DFT results

Li₂SiSeO₆ (space group R3)
functional: PBE0+SOC
cell volume (hexagonal axes, Z = 3): 271.1 Å³

RaIrNiSe₆ (space group P-6m2)
functional: PET-MAD-S 1.6 (machine-learned potential)
remark: doubtful: it relaxed to a cell whose proportions differ from the given one's by over 8%
cell volume (Z = 1): 234.4 Å³
volume per atom: 26.05 Å³

ordered BaSe₁.₅S₀.₅ (space group P1)
functional: PBEsol
cell volume: 186.3 Å³
number of atoms in the cell: 6
volume per atom: 31.06 Å³

Sc₂V₃Sb₄ (space group P2₁/m)
functional: r²SCAN+rVV10
cell volume (18 atoms): 385.9 Å³

SrTe₂ (space group I4/mcm)
functional: r2SCAN
cell volume: 422.8 Å³
number of atoms in the cell: 12

Mg₂RhAl₃ (space group R-3m)
functional: rev-vdW-DF2
cell volume (hexagonal axes): 302.0 Å³
number of atoms in the cell: 18
volume per atom: 16.78 Å³

Rb₂KAu₃Sb₂ (space group R-3m)
functional: r2SCAN
cell volume (hexagonal axes, 24 atoms): 793.4 Å³

HfCr₂Ga₄ (space group I4/mmm)
functional: r2SCAN
cell volume (Z = 2): 218.0 Å³